compound	space group	functional	width of hyperbolic range [eV]	mean interband ε2 from 800 to 2500 nm
Pd5SiSb	#123	r²SCAN	0.00	45
Sr3Pd7Cu2	R-3m	r²SCAN	0.00	29
PdTe2Se2	#12	r²SCAN+rVV10	0.00	26
SrNiAs	#187	r²SCAN	0.42	13
Ba2YCu4O8	Cmmm	r²SCAN	0.51	4.8
CaZn5Ga2	#71	r²SCAN	0.00	31
LaSnO	#129	r²SCAN	0.54	10
SrMg5Ga2	#71	r²SCAN	0.00	25
CaPd4ZnAl2	#166	r²SCAN	0.00	29
Ba2PdZn7	#115	r²SCAN	0.00	45
CuTe	C2/m	r²SCAN	1.08	22
Cu3Ag2Al2	#12	r²SCAN	0.00	23